{"compound": "SnTe (110)/Ge (110) stack, lattice match 2", "method": "r²SCAN+rVV10 with HSE06 band edges", "valence band offset ΔEv (positive if lower in the substrate) [eV]": -0.0974, "conduction band offset ΔEc (positive if lower in the substrate) [eV]": -0.514}
{"compound": "I-42d ZnSnAs2(100) on F-43m CuI(100), fit 2", "method": "r²SCAN+rVV10 with HSE06 band edges", "remark": "not checked against measurements", "valence band offset ΔEv (positive if lower in the substrate) [eV]": 0.11, "conduction band offset ΔEc (positive if lower in the substrate) [eV]": -1.80}
{"compound": "RbPrSe2 (10-14)/BP (110) stack", "method": "r²SCAN+rVV10 with HSE06 band edges", "remark": "4f levels left out", "valence band offset ΔEv (positive if lower in the substrate) [eV]": -0.89, "conduction band offset ΔEc (positive if lower in the substrate) [eV]": -0.33}
{"compound": "cubic ZnS (110)/ZnGeP2 (110) stack", "method": "r²SCAN+rVV10 with dielectric-dependent hybrid r²SCAN band edges", "remark": "not checked against measurements", "valence band offset ΔEv (positive if lower in the substrate) [eV]": -1.51, "conduction band offset ΔEc (positive if lower in the substrate) [eV]": 0.57}
{"compound": "Fm-3m SrSe(100) on P-4m2 AlInP2(100) [zincblende (110)]", "method": "r²SCAN+rVV10 with HSE06 band edges", "valence band offset ΔEv (positive if lower in the substrate) [eV]": -0.36, "conduction band offset ΔEc (positive if lower in the substrate) [eV]": 0.40}
{"compound": "KCuO2 (110)/Bi2Se3O10 (110) stack", "method": "r²SCAN+rVV10 with HSE06 band edges", "valence band offset ΔEv (positive if lower in the substrate) [eV]": 1.12}
{"compound": "AlInAs2 (100) [zincblende (110)]/ZnSnAs2 (110) stack", "method": "HSE", "remark": "not checked against measurements", "valence band offset ΔEv (positive if lower in the substrate) [eV]": -0.28, "conduction band offset ΔEc (positive if lower in the substrate) [eV]": 0.47}
{"compound": "CuAlTe2 (110)/cubic CdSe (110) stack", "method": "HSE", "valence band offset ΔEv (positive if lower in the substrate) [eV]": 1.04}
{"compound": "cubic ZrO2 (111)/PbSe (100) stack", "method": "r²SCAN+rVV10 with HSE06 band edges", "valence band offset ΔEv (positive if lower in the substrate) [eV]": -3.01}
{"compound": "MoSe2 (0001)/HfSiO4 (100) stack", "method": "r²SCAN+rVV10 with HSE06 band edges", "valence band offset ΔEv (positive if lower in the substrate) [eV]": 3.46, "conduction band offset ΔEc (positive if lower in the substrate) [eV]": -2.43}
{"compound": "SeO2 (100)/HfSiO4 (110) stack", "method": "r²SCAN+rVV10 with HSE06 band edges", "valence band offset ΔEv (positive if lower in the substrate) [eV]": -0.05, "conduction band offset ΔEc (positive if lower in the substrate) [eV]": -2.33}
{"compound": "GaAs (110)/Ba2ZnN2 (101) stack, lattice match 3", "method": "r²SCAN+rVV10 with HSE06 band edges", "valence band offset ΔEv (positive if lower in the substrate) [eV]": -0.701, "conduction band offset ΔEc (positive if lower in the substrate) [eV]": -0.578}
{"compound": "P-3m1 Ge2Sb2Te5(0001) on P3121 Te(10-10)", "method": "r²SCAN+rVV10 with HSE06 band edges", "valence band offset ΔEv (positive if lower in the substrate) [eV]": 0.05, "conduction band offset ΔEc (positive if lower in the substrate) [eV]": -0.03}
{"compound": "ZnSnP2 (100)/ZnSiAs2 (100) stack, lattice match 3", "method": "r²SCAN+rVV10 with dielectric-dependent hybrid r²SCAN band edges", "remark": "not checked against measurements", "valence band offset ΔEv (positive if lower in the substrate) [eV]": -0.18, "conduction band offset ΔEc (positive if lower in the substrate) [eV]": -0.18}
{"compound": "CdZnTe2 (100) [zincblende (110)]/LuNbO4 (110) stack", "method": "r²SCAN+rVV10 with HSE06 band edges", "valence band offset ΔEv (positive if lower in the substrate) [eV]": 2.25, "conduction band offset ΔEc (positive if lower in the substrate) [eV]": -1.43}
{"compound": "F-43m CdS(111)A on P-6m2 InSe(0001)", "method": "r²SCAN+rVV10 with HSE06 band edges", "valence band offset ΔEv (positive if lower in the substrate) [eV]": 0.240, "conduction band offset ΔEc (positive if lower in the substrate) [eV]": 1.25}
{"compound": "Bi2Se3O10 (110)/RbCl (100) stack", "method": "r²SCAN+rVV10 with HSE06 band edges", "valence band offset ΔEv (positive if lower in the substrate) [eV]": -0.38}
{"compound": "MgSiAs2 (001)/BeTe (100) stack, lattice match 2", "method": "HSE", "remark": "not checked against measurements", "valence band offset ΔEv (positive if lower in the substrate) [eV]": -0.45, "conduction band offset ΔEc (positive if lower in the substrate) [eV]": -1.08}
{"compound": "CaMg2Sb2 (0001)/Pb2ZrTiO6 (110) [perovskite (100)] stack", "method": "r²SCAN+rVV10 with HSE06 band edges", "valence band offset ΔEv (positive if lower in the substrate) [eV]": 2.92}
{"compound": "I-42d AgAlTe2(110) on F-43m AlSb(110)", "method": "r²SCAN+rVV10 with HSE06 band edges", "valence band offset ΔEv (positive if lower in the substrate) [eV]": -0.496, "conduction band offset ΔEc (positive if lower in the substrate) [eV]": -0.0883}
{"compound": "GaP (100)/LaN (100) stack, lattice match 2", "method": "r²SCAN+rVV10 with HSE06 band edges", "valence band offset ΔEv (positive if lower in the substrate) [eV]": 0.706, "conduction band offset ΔEc (positive if lower in the substrate) [eV]": 2.28}
{"compound": "triclinic HfZrO4 (001) [baddeleyite (001)]/NiWO4 (120) stack", "method": "r²SCAN+rVV10 with HSE06 band edges", "valence band offset ΔEv (positive if lower in the substrate) [eV]": 0.10, "conduction band offset ΔEc (positive if lower in the substrate) [eV]": 1.58}
{"compound": "SrMg2Sb2 (0001)/Lu2SiO5 (11-1) stack", "method": "r²SCAN+rVV10 with HSE06 band edges", "valence band offset ΔEv (positive if lower in the substrate) [eV]": 4.72, "conduction band offset ΔEc (positive if lower in the substrate) [eV]": -0.503}
{"compound": "ZrSe2 (0001)/RuP2 (010) stack", "method": "r²SCAN+rVV10 with HSE06 band edges", "valence band offset ΔEv (positive if lower in the substrate) [eV]": 0.409, "conduction band offset ΔEc (positive if lower in the substrate) [eV]": 0.208}
{"compound": "Si3Ge (112) [diamond structure (110)]/Cu3NbSe4 (110) stack", "method": "r²SCAN+rVV10 with HSE06 band edges", "valence band offset ΔEv (positive if lower in the substrate) [eV]": 0.81, "conduction band offset ΔEc (positive if lower in the substrate) [eV]": -0.51}
{"compound": "Ge (111)/BAs (111)B stack", "method": "r²SCAN+rVV10 with HSE06 band edges", "valence band offset ΔEv (positive if lower in the substrate) [eV]": 0.486, "conduction band offset ΔEc (positive if lower in the substrate) [eV]": -0.598}
{"compound": "Tl2PtCl6 (100)/LiO (10-12) stack", "method": "r²SCAN+rVV10 with HSE06 band edges", "valence band offset ΔEv (positive if lower in the substrate) [eV]": -1.27, "conduction band offset ΔEc (positive if lower in the substrate) [eV]": -3.07}
{"compound": "MgBr2 (0001)/ZrSe3 (001) stack", "method": "r²SCAN+rVV10 with HSE06 band edges", "valence band offset ΔEv (positive if lower in the substrate) [eV]": -2.15, "conduction band offset ΔEc (positive if lower in the substrate) [eV]": 2.36}
{"compound": "F-43m ZnS(110) on P-4m2 Si3Ge(112) [diamond structure (110)], fit 4", "method": "r²SCAN+rVV10 with dielectric-dependent hybrid r²SCAN band edges", "remark": "this method missed its lab check", "valence band offset ΔEv (positive if lower in the substrate) [eV]": -2.26, "conduction band offset ΔEc (positive if lower in the substrate) [eV]": 0.90}
{"compound": "Na2Te (110)/CuInSe2 (101) stack", "method": "r²SCAN+rVV10 with HSE06 band edges", "valence band offset ΔEv (positive if lower in the substrate) [eV]": -0.943, "conduction band offset ΔEc (positive if lower in the substrate) [eV]": 1.04}
{"compound": "AgCl (100)/CaS (100) stack", "method": "r²SCAN+rVV10 with HSE06 band edges", "valence band offset ΔEv (positive if lower in the substrate) [eV]": 0.0841, "conduction band offset ΔEc (positive if lower in the substrate) [eV]": -0.952}
{"compound": "InSb (111)A/hexagonal MoS2 (0001) stack", "method": "r²SCAN+rVV10 with HSE06 band edges", "valence band offset ΔEv (positive if lower in the substrate) [eV]": 1.05, "conduction band offset ΔEc (positive if lower in the substrate) [eV]": -0.31}